First-principles data

r²SCAN gives CrRh9Pt2 [P4/mmm] a shear modulus μ of 144 GPa, a modulus of elasticity in tension of 364 GPa, a ν of 0.27, a mass density of 13.6 g/cm^3, a bulk modulus B of 262 GPa and an elastic anisotropy (universal index) of 0.32.